r²SCAN predicts that lanthanum ruthenium silicide (La2Ru3Si5) in #128 has a density of states at the Fermi level of 0.40 per eV per atom.

r²SCAN predicts that Ta3Mn2Ru intermetallic in #123 has a density of states at the Fermi level of 0.35 per eV per atom.

r²SCAN gives ScIr7 intermetallic in #225 a density of states at the Fermi level of 0.62 per eV per atom.

r²SCAN predicts that ScGaSn2 intermetallic in #123 has a density of states at the Fermi level of 0.43 per eV per atom.

r²SCAN gives ZrFe4Al8 intermetallic in #139 a density of states at the Fermi level of 0.42 per eV per atom.

r²SCAN predicts that tantalum phosphide (TaP4) in #15 has a density of states at the Fermi level of 0.34 per eV per atom.

r²SCAN gives MnPtGa in P-62m a density of states at the Fermi level of 0.38 per eV per atom.

r²SCAN predicts that LaGaAl3 in I4mm has a density of states at the Fermi level of 0.50 per eV per atom.

r²SCAN gives palladium bismuth antimonide (Pd6BiSb) in #51 a density of states at the Fermi level of 0.51 per eV per atom.

r²SCAN predicts that nickel manganese selenide (Ni3MnSe6) in #146 has a density of states at the Fermi level of 0.37 per eV per atom.

r²SCAN gives Sr4Ir2Zn3 intermetallic in #12 a density of states at the Fermi level of 0.52 per eV per atom.

r²SCAN predicts that Sc2BaAs2O in #123 has a density of states at the Fermi level of 0.15 per eV per atom.

r²SCAN gives CuZnSe2 in P3m1 a density of states at the Fermi level of 0.46 per eV per atom.

r²SCAN gives TiV2Mo2 intermetallic in #63 a density of states at the Fermi level of 0.99 per eV per atom.

r2SCAN+rVV10 gives chromium vanadium telluride (CrV2Te6) in #12 a density of states at the Fermi level of 0.41 per eV per atom.

r²SCAN predicts that Ti5Si2As2 in #64 has a density of states at the Fermi level of 0.34 per eV per atom.

r²SCAN gives magnesium palladium antimonide (MgPd2Sb2) in #59 a density of states at the Fermi level of 0.50 per eV per atom.

r²SCAN predicts that lanthanum gallium telluride (La10Ga3Te3) in #189 has a density of states at the Fermi level of 0.83 per eV per atom.

r²SCAN gives ordered Ti2In0.5Ga0.5C in #187 a density of states at the Fermi level of 0.30 per eV per atom.

r²SCAN gives SrLaRh5As2 in P4/mmm a density of states at the Fermi level of 0.45 per eV per atom.

r²SCAN gives Ag3Zn2Al intermetallic in #65 a density of states at the Fermi level of 0.20 per eV per atom.

r2SCAN+rVV10 gives lanthanum gallium selenide (La2Ga2Se) in #166 a density of states at the Fermi level of 0.35 per eV per atom.

r2SCAN+rVV10 gives LaScSb in I4/mmm a density of states at the Fermi level of 0.70 per eV per atom.

r²SCAN predicts that Zr4BiAsP2 in P-6m2 has a density of states at the Fermi level of 0.24 per eV per atom.